Calculated properties

crystal	space group	theory	remark	result
CuPtO2	Pmna, no. 53	r2SCAN	-	conventional cell volume 94.24 Å³; number of formula units Z 2
RuCuAl4	R-3m	LDA	-	unit cell volume (hexagonal axes) 285.5 Å³; number of formula units Z 3
Pt8SiGe3	P-6m2, no. 187	SevenNet-l3i5 (machine-learned potential)	doubtful: it relaxed to a cell whose proportions differ from the given one's by over 8%	unit cell volume 188.1 Å³; number of formula units Z 1; volume per atom 15.67 Å³
Sr6SnO8	Fm-3m, no. 225	N12	-	volume of the unit cell (Z = 4) 1023 Å³
rock-salt TiN	Fm-3m	r2SCAN	-	unit cell volume (8 atoms) 76.22 Å³; volume per atom 9.528 Å³
SrZn2OTe2	R3m, no. 160	r2SCAN	-	unit cell volume (hexagonal axes) 452.7 Å³; number of formula units Z 3; volume per atom 25.15 Å³
Fr2Cu2Cl5	Imma, no. 74	r²SCAN+rVV10	-	cell volume 1021 Å³; number of formula units Z 4
Ga2CrN3	C2/m, no. 12	PBEsol	-	unit cell volume (Z = 2) 110.2 Å³
La3Ti2N3O4	I-4m2, no. 119	CHGNet 0.3.0 (machine-learned potential)	-	cell volume V (Z = 2) 323.7 Å³; volume per atom 13.49 Å³
Hf2TaPdSi4	Pmm2, no. 25	PBEsol	-	cell volume (Z = 1) 126.8 Å³
tetragonal pentatantalum trisilicide	-	r²SCAN-L	-	volume of the unit cell 508.2 Å³; number of formula units Z 4; volume per atom 15.88 Å³
LaFe2Ni3	P6/mmm, no. 191	r2SCAN	-	unit cell volume 89.16 Å³; number of atoms in the cell 6
Nd5Sb3	P63/mcm, no. 193	r²SCAN+rVV10	-	volume of the conventional unit cell 485.1 Å³; number of formula units Z 2; volume per atom 30.32 Å³
CaHfN2	I41/amd, no. 141	PBEsol	-	cell volume V (16 atoms) 201.7 Å³; volume per atom 12.60 Å³
Y2CBr	I41/amd	r2SCAN	-	volume of the conventional unit cell 328.8 Å³; number of formula units Z 4; volume per atom 20.55 Å³
FeIrNi6	P4/mmm, no. 123	LDA	-	volume of the conventional unit cell 85.56 Å³; number of formula units Z 1